According to revPBE, tetragonal SrCaRu<sub>2</sub>O<sub>6</sub> (space group P4/mmm) (remark: doubtful; another spin order may be lower) has a net moment per formula unit of 3.59 μB.
According to r2SCAN, hexagonal SrAgSb (space group P6<sub>3</sub>/mmc) has a total spin moment of 0.00 μB/formula unit.